{"formula": "wurtz-stannite AgCd2GaSe4", "case": "electron carriers", "xc": "HSE06 with spin–orbit coupling", "Seebeck coefficient at 600 K (doping 1e+18 per cm³) [μV/K]": -314, "Seebeck coefficient at 600 K (doping 1e+19 per cm³) [μV/K]": -139, "Seebeck coefficient at 600 K (doping 1e+20 per cm³) [μV/K]": -42}
{"formula": "NaBaPdH3", "sg": "P6_3/mmc, hexagonal", "case": "electron carriers", "xc": "HSE06 with spin–orbit coupling", "Seebeck coefficient at 600 K (doping 1e+18 per cm³) [μV/K]": -699, "Seebeck coefficient at 600 K (doping 1e+19 per cm³) [μV/K]": -501, "Seebeck coefficient at 600 K (doping 1e+20 per cm³) [μV/K]": -307, "Seebeck coefficient at 600 K (doping 1e+21 per cm³) [μV/K]": -137}
{"formula": "Ba2ZrTaS6", "sg": "P2_1/c, monoclinic", "case": "electron carriers", "xc": "r2SCAN with spin–orbit coupling", "remark": "The undoped crystal's own electrons and holes change the coefficient by 10 μV/K or more up to 10²¹ per cm³ at 300 K, up to 10²¹ at 600 K and up to 10²¹ at 900 K, and the second set's often at heavier doping and lower temperature too. Those values hang on the overlap, and on giving electrons and holes the same relaxation time. r2SCAN can close a real gap. HSE06 gives these bands no gap", "Seebeck coefficient at 600 K (doping 1e+18 per cm³) [μV/K]": -20, "Seebeck coefficient at 600 K (doping 1e+19 per cm³) [μV/K]": -20, "Seebeck coefficient at 600 K (doping 1e+20 per cm³) [μV/K]": -20, "Seebeck coefficient at 600 K (doping 1e+21 per cm³) [μV/K]": -16}
{"formula": "BiB4O6(OH)3", "sg": "P-1, triclinic", "case": "positive charge carriers (holes)", "xc": "HSE06 with spin–orbit coupling", "Seebeck coefficient at 600 K (doping 1e+18 per cm³) [μV/K]": 731, "Seebeck coefficient at 600 K (doping 1e+19 per cm³) [μV/K]": 533, "Seebeck coefficient at 600 K (doping 1e+20 per cm³) [μV/K]": 334, "Seebeck coefficient at 600 K (doping 1e+21 per cm³) [μV/K]": 135}
{"formula": "Nb2Rh2GaSb", "sg": "I-42d, tetragonal", "case": "positive charge carriers (holes)", "xc": "HSE06 with spin–orbit coupling", "Seebeck coefficient at 600 K (doping 1e+18 per cm³) [μV/K]": 592, "Seebeck coefficient at 600 K (doping 1e+19 per cm³) [μV/K]": 395, "Seebeck coefficient at 600 K (doping 1e+20 per cm³) [μV/K]": 210, "Seebeck coefficient at 600 K (doping 1e+21 per cm³) [μV/K]": 91}
{"formula": "yttrium zirconate pyrochlore", "case": "positive charge carriers (holes)", "xc": "HSE06 with spin–orbit coupling", "Seebeck coefficient at 600 K (doping 1e+18 per cm³) [μV/K]": 799, "Seebeck coefficient at 600 K (doping 1e+19 per cm³) [μV/K]": 601, "Seebeck coefficient at 600 K (doping 1e+20 per cm³) [μV/K]": 403, "Seebeck coefficient at 600 K (doping 1e+21 per cm³) [μV/K]": 206}
{"formula": "AuOF", "sg": "R-3", "case": "holes", "xc": "r2SCAN with spin–orbit coupling", "remark": "The holes are so heavy that they may hop rather than move in bands, which the calculation assumes", "Seebeck coefficient at 600 K (doping 1e+18 per cm³) [μV/K]": 789, "Seebeck coefficient at 600 K (doping 1e+19 per cm³) [μV/K]": 591, "Seebeck coefficient at 600 K (doping 1e+20 per cm³) [μV/K]": 392, "Seebeck coefficient at 600 K (doping 1e+21 per cm³) [μV/K]": 193}
{"formula": "Na3VO3S", "sg": "R3c, rhombohedral", "case": "electron carriers", "xc": "HSE06 with spin–orbit coupling", "remark": "The electrons are so heavy that they may hop rather than move in bands, which the calculation assumes", "Seebeck coefficient at 600 K (doping 1e+18 per cm³) [μV/K]": -836, "Seebeck coefficient at 600 K (doping 1e+19 per cm³) [μV/K]": -638, "Seebeck coefficient at 600 K (doping 1e+20 per cm³) [μV/K]": -440, "Seebeck coefficient at 600 K (doping 1e+21 per cm³) [μV/K]": -241}
{"formula": "K2Hg3Ge2S8", "sg": "C2, monoclinic", "case": "electron carriers", "xc": "HSE06 with spin–orbit coupling", "Seebeck coefficient at 600 K (doping 1e+18 per cm³) [μV/K]": -470, "Seebeck coefficient at 600 K (doping 1e+19 per cm³) [μV/K]": -275, "Seebeck coefficient at 600 K (doping 1e+20 per cm³) [μV/K]": -109}
{"formula": "bismuth telluride iodide", "sg": "P3m1, trigonal", "case": "positive charge carriers (holes)", "xc": "HSE06 with spin–orbit coupling", "Seebeck coefficient at 600 K (doping 1e+18 per cm³) [μV/K]": 340, "Seebeck coefficient at 600 K (doping 1e+19 per cm³) [μV/K]": 312, "Seebeck coefficient at 600 K (doping 1e+20 per cm³) [μV/K]": 158, "Seebeck coefficient at 600 K (doping 1e+21 per cm³) [μV/K]": 70}
{"formula": "Na2SnGe2O6(OH)2", "sg": "P-1, triclinic", "case": "electron carriers", "xc": "r2SCAN with spin–orbit coupling", "Seebeck coefficient at 600 K (doping 1e+18 per cm³) [μV/K]": -471, "Seebeck coefficient at 600 K (doping 1e+19 per cm³) [μV/K]": -276, "Seebeck coefficient at 600 K (doping 1e+20 per cm³) [μV/K]": -108}
{"formula": "sulvanite-type Cu3NbTe4", "case": "positive charge carriers (holes)", "xc": "HSE06 with spin–orbit coupling", "Seebeck coefficient at 600 K (doping 1e+18 per cm³) [μV/K]": 546, "Seebeck coefficient at 600 K (doping 1e+19 per cm³) [μV/K]": 350, "Seebeck coefficient at 600 K (doping 1e+20 per cm³) [μV/K]": 172, "Seebeck coefficient at 600 K (doping 1e+21 per cm³) [μV/K]": 67}